Simulation summary

When B2NP (space group P3m1) (at p = 4 GPa) is calculated with revM11, the calculated smallest direct gap is 6.698 eV.
When Rb2NaNbSe4 (space group I-42m) is calculated with HISS, the calculated smallest direct gap is 2.845 eV and the hole effective mass (harmonic mean over directions) is 1.014 m₀.